HSE06 gives S1 Se3 W1 Zr1 (P3m1, no. 156) a DOS within ~0.2 eV of EF of 0.212 states/eV per atom.
PBEsol gives Ca2Au4Zn3Ga (P-4m2) (-3% uniaxial strain along [110]) (remark: doubtful) a DOS within ~0.2 eV of EF of 0.406 states/eV per atom.
vdW-DF-C09 predicts that Pt1 Te1 (R-3m, no. 166) (shear strain of +0.75% between the [11-20] and [1-100] directions) has a DOS within ~0.2 eV of EF of 0.464 states/eV per atom and an average Fermi velocity of 8.036 10⁵ m/s.
r2SCAN+SOC predicts that SrAu4Sb4 (I4/m) has a DOS within ~0.2 eV of EF of 0.236 states/eV per atom.
r2SCAN gives Nb1 S1 (P-6m2, no. 187) a DOS within ~0.2 eV of EF of 0.604 states/eV per atom and an average Fermi velocity of 5.723 10⁵ m/s.
r2SCAN gives the Ba3 Cr1 N3 (0001) surface (P6_3/m, no. 176) (slab thickness = 8.1 Å) a DOS within ~0.2 eV of EF of 0.310 states/eV per atom.
rev-vdW-DF2 predicts that C3 Si1 Ta2 Zr2 (Imm2, no. 44) has a DOS within ~0.2 eV of EF of 0.280 states/eV per atom.
BEEF-vdW gives Fe1 Pt5 Zn4 (P4/mmm, no. 123) a DOS within ~0.2 eV of EF of 0.371 states/eV per atom, a near-EF spin polarization of -34.93 % and a maximum local spin moment of 3.042 μB.
vdW-DF3-opt1 predicts that WPt5 (P4/mmm) (at 15 GPa) has a DOS within ~0.2 eV of EF of 1.128 states/eV per atom.
optB86b-vdW gives Al1 Mg3 Ti4 (P4/mmm, no. 123) (in the Mg3Sc4Al lattice) a DOS within ~0.2 eV of EF of 1.095 states/eV per atom, a near-EF spin polarization of 21.21 % and a maximum local spin moment of 0.763 μB.
r2SCAN predicts that TiAl3-type Pd3In (I4/mmm, no. 139) (-1% (001) biaxial strain) has a DOS within ~0.2 eV of EF of 0.412 states/eV per atom, an average Fermi velocity of 6.502 10⁵ m/s, an E_strained − E_unstrained of 1.208 meV per atom and a direction-averaged in-plane stress σip (positive for tension) of -1.153 GPa.
HSE06 gives C2 Ru1 Sc1 (P4/nmm, no. 129) (in the ScFeC2 lattice) a DOS within ~0.2 eV of EF of 0.287 states/eV per atom, a Voigt–Reuss–Hill shear modulus of 112.3 GPa, an isotropic Young's modulus in the Voigt–Reuss–Hill (VRH) scheme of 299.8 GPa, an elastic constant C11 of 492.2 GPa, an elastic constant C12 of 304.2 GPa and an elastic constant C13 of 159.4 GPa.
LDA gives As2 B2 In3 Sb3 (R3m, no. 160) a DOS within ~0.2 eV of EF of 0.220 states/eV per atom.
mBEEF gives Rh2 Sn1 Y3 (P4/mmm, no. 123) a DOS within ~0.2 eV of EF of 0.469 states/eV per atom.
vdW-DF-cx predicts that ordered Mg0.5Zn0.5S0.5Se0.5 (P2/m, no. 10) (external pressure of 6 GPa) has a DOS within ~0.2 eV of EF of 0.169 states/eV per atom.
HISS predicts that Al1 In2 Zr1 (I4/mmm, no. 139) has a DOS within ~0.2 eV of EF of 0.263 states/eV per atom and an average Fermi velocity of 8.278 10⁵ m/s.
TM gives Y3TiRu4 (P4/mmm) (remark: doubtful) a DOS within ~0.2 eV of EF of 0.682 states/eV per atom.
PBEsol gives Te4 Zr5 (I4/m, no. 87) (under biaxial strain of +1.6% in the (001) plane, other dimensions fixed) a DOS within ~0.2 eV of EF of 0.631 states/eV per atom, an E_strained − E_unstrained of 6.485 meV per atom and a direction-averaged in-plane stress σip (positive for tension) of 2.533 GPa.
vdW-DF-cx gives Pt4 Rh1 V3 (Amm2, no. 38) (external pressure of 12 GPa) a DOS within ~0.2 eV of EF of 0.978 states/eV per atom.
optB88-vdW predicts that Cu2 In1 Y2 (P4/mbm, no. 127) has a DOS within ~0.2 eV of EF of 0.809 states/eV per atom.
r2SCAN gives Ge1 La1 Ru2 Si1 (I4mm, no. 107) (in the LaCo2GeSi lattice) a DOS within ~0.2 eV of EF of 0.534 states/eV per atom, an orientationally averaged unscreened plasma frequency of 4.556 eV, an in-plane Drude plasma frequency of 3.944 eV, an ωp ∥ c of 5.583 eV, a ρ0λ averaged over transport directions of 13.64 10⁻¹⁶ Ω m² and an in-plane ρλ product of 16.83 10⁻¹⁶ Ω m².
optB88-vdW predicts that TiWCoCu (Pmmm) has a DOS within ~0.2 eV of EF of 0.922 states/eV per atom and an average Fermi velocity of 3.664 10⁵ m/s.
r2SCAN+SOC predicts that Zr3Sn (Cmcm) has a DOS within ~0.2 eV of EF of 0.710 states/eV per atom.
mBEEF predicts that ordered Ba0.5Ca1.5SnSb2 (C2, no. 5) (external pressure of 1 GPa) has a DOS within ~0.2 eV of EF of 0.349 states/eV per atom.
r2SCAN predicts that ScWO4 (Cmmm) has a DOS within ~0.2 eV of EF of 0.271 states/eV per atom.
PBEsol gives Fe1 Ga1 Si1 (C2/m, no. 12) a DOS within ~0.2 eV of EF of 0.640 states/eV per atom, a near-EF spin polarization of -16.71 % and a maximum local spin moment of 0.369 μB.
r2SCAN predicts that Al3 Ni4 W1 (I4/mmm, no. 139) (ε_[001] = +2%, uniaxial) has a DOS within ~0.2 eV of EF of 0.537 states/eV per atom, an E_strained − E_unstrained of 1.968 meV per atom and a uniaxial stress (+ tensile, − compressive) of 2.395 GPa.
HSE06 gives La2 O2 Sb1 (I4/mmm, no. 139) a DOS within ~0.2 eV of EF of 0.141 states/eV per atom.
PBEsol predicts that the Ag4 Al1 Zn5 (110) surface (P4/mmm, no. 123) (slab thickness = 7.9 Å) has a DOS within ~0.2 eV of EF of 0.344 states/eV per atom.
r2SCAN predicts that Ba2 O6 Ta1 Ti1 (Fm-3m, no. 225) (external pressure of 1.5 GPa) has a DOS within ~0.2 eV of EF of 0.222 states/eV per atom.
WC predicts that Co1 Cr2 (Fd-3m, no. 227) (in the Cr2Ru lattice) has a DOS within ~0.2 eV of EF of 1.107 states/eV per atom, a near-EF spin polarization of -0.14 % and a maximum local spin moment of 0.744 μB.
r2SCAN-L predicts that Cd1 Ni1 Pd1 Sc1 (F-43m, no. 216) has a DOS within ~0.2 eV of EF of 0.654 states/eV per atom and an average Fermi velocity of 5.302 10⁵ m/s.